DFT results

Compound  Symmetry  Case  Method  Result
rhombohedral Ti3C  R-3c, no. 167  -  PBEsol+DMFT  largest long-lived d-shell local moment in the paramagnetic state 0.138 Bohr magnetons; maximum short-time (τ = 0) d-shell moment 1.609 Bohr magnetons; ratio of the quasiparticle effective mass to the band mass 1.207
cubic AlCoRuHf  F-43m, no. 216  -  PBEsol+DMFT  largest long-lived d-shell local moment in the paramagnetic state 0.059 Bohr magnetons; maximum short-time (τ = 0) d-shell moment 1.404 Bohr magnetons; ratio of the quasiparticle effective mass to the band mass 1.242
K3Ta2FeO9  P-3m1  neutral K vacancy (site 1 of 2), 30-atom cell  PBEsol+DMFT  largest long-lived d-shell local moment in the paramagnetic state 2.767 Bohr magnetons; maximum short-time (τ = 0) d-shell moment 3.051 Bohr magnetons
rhombohedral Cr2Ti2C3  R-3m, no. 166  -  PBEsol+DMFT  largest long-lived d-shell local moment in the paramagnetic state 0.287 Bohr magnetons; maximum short-time (τ = 0) d-shell moment 1.912 Bohr magnetons; ratio of the quasiparticle effective mass to the band mass 1.244
rhombohedral CuLuO3  R-3c, no. 167  -  PBEsol+DMFT  largest long-lived d-shell local moment in the paramagnetic state 0.127 Bohr magnetons; maximum short-time (τ = 0) d-shell moment 0.951 Bohr magnetons; ratio of the quasiparticle effective mass to the band mass 1.348
monoclinic VAg3F7  Cm, no. 8  fixed Ag3MnF7 cell  PBEsol+DMFT  largest long-lived d-shell local moment in the paramagnetic state 1.952 Bohr magnetons; maximum short-time (τ = 0) d-shell moment 2.146 Bohr magnetons
trigonal GaCo2Ge2  P-3m1, no. 164  (0001) facet, 4.7 Å slab  PBEsol+DMFT  largest long-lived d-shell local moment in the paramagnetic state 0.220 Bohr magnetons; maximum short-time (τ = 0) d-shell moment 1.408 Bohr magnetons; ratio of the quasiparticle effective mass to the band mass 1.408
rhombohedral Bi2FeSrO6  R3, no. 146  -  PBEsol+DMFT  largest long-lived d-shell local moment in the paramagnetic state 4.699 Bohr magnetons; maximum short-time (τ = 0) d-shell moment 4.729 Bohr magnetons
orthorhombic Ni4PtCo2  Imm2, no. 44  -  PBEsol+DMFT  largest long-lived d-shell local moment in the paramagnetic state 1.277 Bohr magnetons; maximum short-time (τ = 0) d-shell moment 1.762 Bohr magnetons; ratio of the quasiparticle effective mass to the band mass 2.613
tetragonal Pt9FeMo2  P4/mmm, no. 123  -  PBEsol+DMFT  largest long-lived d-shell local moment in the paramagnetic state 2.865 Bohr magnetons; maximum short-time (τ = 0) d-shell moment 2.990 Bohr magnetons